compound; space group; case; method; remark; electron effective mass [m_e]
(C₆H₈N₄)Cl₂; C2/m; -; r2SCAN+rVV10; -; 2.30
Ag₂CuO₄P; P1; -1.6% [001] uniaxial strain; LAK; -; 0.86
Br₂INa; R3̄m; -; DFT (PBEsol); -; 0.40
C₆H₉N₃S₂; P2₁; +1.5% isotropic strain within the (001) plane; rVV10; -; 2.00
Lu₃N₅O₂Ta₂; I4/mmm; -; DFT (PBEsol); doubtful: the gap is so narrow that the bands may be inverted; 0.11
BaF₆RbRh; F4̄3m; -; WC; -; 2.01
Ra2SrS3; P-3m1; -; r2SCAN+rVV10; -; 0.45
BaAg2O2; I41/amd; -; r2SCAN meta-GGA; -; 0.84
Cu2AlCrO4; P-3m1; -; r2SCAN+U; -; 1.50
ordered Al₀.₇₅Ga₀.₂₅Te₀.₂₅Se₀.₅S₀.₂₅; Pm; -; HSE06+D3(BJ); doubtful; 0.40
AgCl₇Rb₂; C2/m; -; r2SCAN+rVV10; -; 0.95
AsCsCuRb; Ama2; -; r2SCAN+rVV10; -; 0.50
Cl₈Hg₂K₂Pd; C2/m; +1.5% isotropic strain within the (100) plane; r2SCAN meta-GGA; doubtful; 1.70
BaLi₂P₂; I4/mmm; -; r2SCAN meta-GGA; -; 0.41
MnS₄SiTl₂; I4̄2m; at the lattice parameters of Tl₂MnSiSe₄; DFT (PBEsol); -; 0.32
C₉H₁₂Cl₂CuN₄; P1̄; -; r2SCAN+rVV10; -; 40.00
ordered In₀.₈₇₅Al₀.₁₂₅As; F4̄3m; -; r2SCAN+rVV10; -; 0.04
MgGeN₂ (magnesium germanium nitride); R3̄m; -; DFT (PBEsol); doubtful: the gap is so narrow that the bands may be inverted; 0.17
Mg2CdP2; P3m1; -; DFT (PBEsol); -; 0.24
AsNaTe₂; R3̄m; -; DFT-LDA; -; 0.11
Cs₄P₂Zn; R3̄m; -; r2SCAN+rVV10; -; 0.34
HoAlF6; Fm-3m; -; r2SCAN meta-GGA; -; 0.62
AmLa₃O₇; Cmcm; -; r2SCAN meta-GGA; -; 11.00
Br₆K₂LiPu; P2₁/c; -; r2SCAN+rVV10; -; 48.00
Li₃NbO₈; I4̄2m; -; HSE06 hybrid DFT; -; 2.22
NaTlF2; P4/nmm; -; r2SCAN+rVV10; -; 0.63
B₅O₁₀YZn; P2₁/c; -; r2SCAN meta-GGA; -; 0.73
Ca2BiSbO6; R-3; -; DFT (PBEsol); -; 0.61
ordered Mg₀.₄Zn₀.₆S₀.₂Se₀.₈; Cm; -; r2SCAN meta-GGA; -; 0.17
Na3AuTe2; I4132; +2.4% uniaxial strain along [111]; DFT (PBEsol); -; 0.25
Fr3NaCl4; Amm2; -; r2SCAN+rVV10; -; 0.41
AgGdSe₂; I4₁md; -; r2SCAN+rVV10; -; 0.72